Computed values

2H-tungsten diselenide in P6<sub>3</sub>/mmc, F<sub>i</sub> center, in the growth that favours it most by r2SCAN+rVV10 with HSE06 band edges -> formation energy for E<sub>F</sub> in the middle of the band gap 1.59 eV
orthorhombic As<sub>4</sub>Ba<sub>2</sub>Sr in Fdd2, V<sub>Sr</sub> center, in the growth that favours it most by r2SCAN+rVV10 with HSE06 band edges (remark: further charges may be stable) -> formation energy for E<sub>F</sub> in the middle of the band gap 1.99 eV
Gd2S3-type Y2O3 in Pnma, interstitial H, in the growth that favours it most by r2SCAN with HSE06 band edges -> formation energy for E<sub>F</sub> in the middle of the band gap 0.41 eV
BaGaSnH in P3m1, interstitial Sn, in equilibrium with the phases into which the crystal would decompose by r2SCAN with HSE06 band edges -> formation energy for E<sub>F</sub> in the middle of the band gap 3.72 eV